Compound; Symmetry; Functional; Result
Sr₄AuZn₃; No. 25; r²SCAN, harmonic; "phonon cutoff frequency from r2SCAN 151 1/cm; lowest r2SCAN phonon frequency at zone-boundary points q = G/2 (negative if imaginary) 22 1/cm; ω_upper/ω_lower of the lowest phonon gap (r2SCAN, 1 if none) 1; RMS displacement of Zn along one axis at 0 K (r2SCAN) 0.0544 angstrom; zinc phonon band centre ωav (r2SCAN) 101 1/cm; mean force constant of Zn (r2SCAN) 43 N/m"
Mn3Co4Si; I4/mmm; r²SCAN, harmonic; "phonon cutoff frequency from r2SCAN 357 1/cm; lowest r2SCAN phonon frequency at zone-boundary points q = G/2 (negative if imaginary) 125 1/cm; ω_upper/ω_lower of the lowest phonon gap (r2SCAN, 1 if none) 1; harmonic vibrational heat capacity per unit volume at 298 K calculated with r2SCAN 3.277 MJ/(m³·K)"